First-principles data

Sr2Ag4InBi3 (P-4m2) was studied in r²SCAN+rVV10, where its first-neighbor distance r(Ag–Bi) equals 2.77 Å, its first-neighbor distance r(Ag–In) equals 2.89 Å and its first-neighbor distance r(Sr–Bi) equals 3.53 Å.
ZrAtBr2 (Ama2) was studied in r²SCAN+rVV10, where its first-neighbor distance r(Zr–Br) equals 2.70 Å and its first-neighbor distance r(Zr–At) equals 2.98 Å.
Ba2GaSn3 (Cm) was studied in r²SCAN, where its first-neighbor distance r(Ga–Sn) equals 2.75 Å, its closest Sn–Sn contact distance equals 2.90 Å and its first-neighbor distance r(Ba–Ga) equals 3.36 Å.
Within r²SCAN+rVV10, Ce6NiBr10 (P-1) is found to have a first-neighbor distance r(Ce–Ni) of 2.76 Å and a first-neighbor distance r(Ce–Br) of 2.92 Å.
CoRh2Pt5 (Fmmm) was studied in r²SCAN, where its first-neighbor distance r(Co–Pt) equals 2.73 Å, its closest Pt–Pt contact distance equals 2.73 Å and its closest Rh–Rh contact distance equals 2.73 Å.
Within r²SCAN, Co2Rh3Pt2 (Cmmm) is found to have a first-neighbor distance r(Co–Rh) of 2.59 Å, a first-neighbor distance r(Co–Pt) of 2.61 Å and a closest Rh–Rh contact distance of 2.69 Å.
Within r²SCAN, InRuO4 (P2_1/c) is found to have a first-neighbor distance r(Ru–O) of 1.91 Å and a first-neighbor distance r(In–O) of 2.10 Å.
Within r²SCAN, Ti2CoRh (P4/mmm) is found to have a first-neighbor distance r(Ti–Co) of 2.59 Å and a first-neighbor distance r(Ti–Rh) of 2.68 Å.
Within r²SCAN+rVV10, Ba2ZnBiP (P2_1/m) is found to have a first-neighbor distance r(Zn–P) of 2.26 Å, a first-neighbor distance r(Zn–Bi) of 2.77 Å and a first-neighbor distance r(Ba–P) of 3.07 Å.
CaY2Se3 (Immm) was studied in r²SCAN, where its first-neighbor distance r(Y–Se) equals 2.89 Å and its first-neighbor distance r(Ca–Se) equals 2.90 Å.
K2NiF4-type K2FeF4 was studied in r²SCAN+U, where its first-neighbor distance r(Fe–F) equals 2.01 Å and its first-neighbor distance r(K–F) equals 2.59 Å.
Sr3Rh2Sn4 (C2/m) was studied in r²SCAN, where its first-neighbor distance r(Rh–Sn) equals 2.62 Å, its first-neighbor distance r(Sr–Rh) equals 3.26 Å and its first-neighbor distance r(Sr–Sn) equals 3.43 Å.
LaNi5Sn (P6_3/mmc) was studied in r²SCAN, where its closest Ni–Ni contact distance equals 2.46 Å, its first-neighbor distance r(Ni–Sn) equals 2.61 Å and its first-neighbor distance r(La–Ni) equals 2.84 Å.
Within r²SCAN, LaAuAl3 (I4mm) is found to have a first-neighbor distance r(Au–Al) of 2.51 Å and a first-neighbor distance r(La–Al) of 3.24 Å.
La4SiTe3 (I4/mmm) was studied in r²SCAN+rVV10, where its first-neighbor distance r(La–Si) equals 3.02 Å and its first-neighbor distance r(La–Te) equals 3.21 Å.
Ta6FeGa2 (P-62m) was studied in r²SCAN, where its first-neighbor distance r(Ta–Fe) equals 2.46 Å and its first-neighbor distance r(Ta–Ga) equals 2.74 Å.
TaRhSi (Pnma) was studied in r²SCAN, where its first-neighbor distance r(Rh–Si) equals 2.39 Å and its first-neighbor distance r(Ta–Si) equals 2.66 Å.
Sc6C2OS3 (C2/m) was studied in r²SCAN, where its first-neighbor distance r(Sc–C) equals 2.31 Å, its first-neighbor distance r(Sc–O) equals 2.36 Å and its first-neighbor distance r(Sc–S) equals 2.57 Å.
BaLaMgRuO6 (I-4) was studied in r²SCAN, where its first-neighbor distance r(Ru–O) equals 1.96 Å, its first-neighbor distance r(Mg–O) equals 2.07 Å, its first-neighbor distance r(La–O) equals 2.51 Å and its first-neighbor distance r(Ba–O) equals 2.70 Å.
Within r²SCAN, La5NiAg2 (Pbam) is found to have a first-neighbor distance r(La–Ni) of 2.72 Å and a first-neighbor distance r(La–Ag) of 3.11 Å.
Within r²SCAN, CoRu2Al3 (P4/mmm) is found to have a first-neighbor distance r(Co–Al) of 2.51 Å and a first-neighbor distance r(Ru–Al) of 2.55 Å.
BaCu9Si4 (I4/mcm) was studied in r²SCAN, where its first-neighbor distance r(Cu–Si) equals 2.42 Å, its closest Cu–Cu contact distance equals 2.46 Å and its first-neighbor distance r(Ba–Cu) equals 3.34 Å.
Zr2PdPt5 (Pbam) was studied in r²SCAN, where its first-neighbor distance r(Zr–Pt) equals 2.83 Å, its first-neighbor distance r(Pd–Pt) equals 2.84 Å and its closest Pt–Pt contact distance equals 2.84 Å.
Ni2PdPtGe2 (P4mm) was studied in r²SCAN, where its first-neighbor distance r(Ni–Ge) equals 2.36 Å, its first-neighbor distance r(Pd–Ge) equals 2.43 Å and its first-neighbor distance r(Pt–Ge) equals 2.45 Å.